Calculated properties

When the Mg-Pt compound MgPt₅ [Cmmm] is calculated with HISS, the cell volume is 179.2 Å³, the number of atoms in the cell is 12 and the volume per atom is 14.94 Å³.
When SnNbGe2 [Pmm2] is calculated with PBEsol, the volume of the unit cell (Z = 1) is 95.77 Å³.
We ran r2SCAN+rVV10 on Tb6CoTe2 [Pmc21] and found that its cell volume is 472.0 Å³ and its number of atoms in the cell is 18.
We ran PET-OMAD-S (machine-learned potential) on calcium yttrium selenide (Ca₂YSe₃) [C2/m] and found that its volume of the unit cell is 290.5 Å³ and its number of atoms in the cell is 12.
When ordered CdTe₀.₅S₀.₅ [P4̄m2] is calculated with Stillinger-Weber (force field), the unit cell volume (4 atoms) is 116.5 Å³.
We ran r2SCAN+rVV10 on rubidium potassium arsenide (RbK₂As) [Fm3̄m] and found that its unit cell volume is 525.3 Å³ and its number of formula units Z is 4.
When chalcopyrite CuAlTe₂ is calculated with r2SCAN, the unit-cell volume (Z = 4) is 437.9 Å³.
We ran r2SCAN+rVV10 on EuCu [Pnma] and found that its cell volume (8 atoms) is 193.1 Å³.
We ran PBE on tungsten molybdenum nitride (WMo₃N₂) [Imm2] and found that its volume of the unit cell is 147.0 Å³, its number of formula units Z is 2 and its volume per atom is 12.25 Å³.
We ran r2SCAN on rubidium lead oxide (Rb₂PbO₂) [P2₁2₁2₁] and found that its volume of the unit cell is 499.2 Å³, its number of atoms in the cell is 20 and its volume per atom is 24.96 Å³.
When gallium aluminum oxide (GaAl₃O₆) [Pc] is calculated with HSE06, the unit cell volume is 175.0 Å³ and the number of formula units Z is 2.
We ran r2SCAN on hexagonal NbSi₂ and found that its cell volume V is 131.0 Å³ and its number of formula units Z is 3.
We ran Stillinger-Weber (force field) on cadmium mercury selenide (Cd₃HgSe₄) [Pmm2] and found that its conventional cell volume is 222.4 Å³, its number of formula units Z is 1 and its volume per atom is 27.80 Å³.
We ran GFN1-xTB (tight binding) on fluorite-type CoSi₂ and found that its cell volume V (12 atoms) is 164.1 Å³ and its volume per atom is 13.68 Å³.
We ran r2SCAN+rVV10 on Y₂C₂HCl [C2/m] and found that its unit cell volume (48 atoms) is 782.4 Å³ and its volume per atom is 16.30 Å³.
When niobium cobalt silicide (NbCoSi) [Pnma] is calculated with MACE-MPA-0 (machine-learned potential), the cell volume V is 161.7 Å³ and the number of formula units Z is 4.
We ran BLYP on FeSb2 [I4/mcm] and found that its unit cell volume is 266.8 Å³, its number of atoms in the cell is 12 and its volume per atom is 22.24 Å³.
We ran r2SCAN+rVV10 on Ni5CuIn9 [P31m] and found that its unit-cell volume is 263.1 Å³ and its number of formula units Z is 1.
We ran SCAN on hafnium carbide (Hf₂C) [P3̄m1] and found that its volume of the conventional unit cell is 48.28 Å³ and its number of atoms in the cell is 3.
When K4NaMnO4 [Pmmn] is calculated with PBE+U, the cell volume V (20 atoms) is 391.0 Å³.
We ran r2SCAN on Si₃N₄ [C2/m] and found that its unit-cell volume is 923.2 Å³, its number of formula units Z is 12 and its volume per atom is 10.99 Å³.
We ran r2SCAN on barium zinc oxide (Ba₃ZnO₄) [Cmm2] and found that its unit-cell volume (32 atoms) is 597.1 Å³.
We ran r2SCAN+rVV10 on manganese tantalum sulfide (Mn₂Ta₉S₆) [P6̄2m] and found that its cell volume is 302.8 Å³ and its number of formula units Z is 1.
When platinum palladium silicide (PtPdSi₂) [P2₁/m] is calculated with MACE-MPA-0 (machine-learned potential), the conventional cell volume (Z = 2) is 119.8 Å³.
When indium aluminum antimonide (In₃AlSb₄) [R3m] is calculated with HSE06, the cell volume (hexagonal axes) is 805.8 Å³ and the number of formula units Z is 3.
We ran r2SCAN+rVV10 on PbF2 [Fm-3m] and found that its cell volume V is 204.6 Å³, its number of atoms in the cell is 12 and its volume per atom is 17.05 Å³.
When zirconium tantalum tungsten carbide (ZrTa₃WC₅) [Cm] is calculated with MACE-MPA-0 (machine-learned potential), the volume of the unit cell is 227.0 Å³ and the number of formula units Z is 2.
When calcium cobalt platinum nitride (Ca₂CoPtN) [P4/mmm] is calculated with PET-OMat-S (machine-learned potential), the volume of the conventional unit cell is 87.87 Å³ and the number of atoms in the cell is 5.
We ran r2SCAN+rVV10 on ErICl₂ [C2/m] and found that its unit cell volume is 533.4 Å³, its number of formula units Z is 4 and its volume per atom is 33.34 Å³.
We ran MACE-MPA-0 (machine-learned potential) on Y2SeO6 [I-42m] and found that its unit cell volume (Z = 2) is 253.3 Å³.
We ran MACE-MPA-0 (machine-learned potential) on the Fe-Co-Pd-Ni compound Fe₂CoPdNi₂ [C2/m] and found that its unit cell volume (Z = 2) is 146.5 Å³.
When indium chloride (InCl) [P6₃/mmc] is calculated with vdW-DF3-opt1, the unit-cell volume (Z = 2) is 152.6 Å³.